Simulation summary

When tetragonal VMn₂Zn in P4/mmm, No. 123 is calculated with DFT (r2SCAN) (remark: doubtful), the unit cell volume is 55.93 Å³ and the number of formula units Z is 1.
We ran DFT (r2SCAN) on hexagonal Ti₃CN₂ in P6₃/mmc, No. 194 and found that its conventional cell volume (12 atoms) is 118.1 Å³ and its volume per atom is 9.840 Å³.
When LiZnAsO4 in I-4 is calculated with hybrid DFT (HSE06), the cell volume is 183.4 Å³ and the number of formula units Z is 2.
When orthorhombic SrNiRuGe₂ in F222, No. 22 is calculated with MACE-MPA-0 (machine-learned potential), the volume of the unit cell (Z = 4) is 380.4 Å³.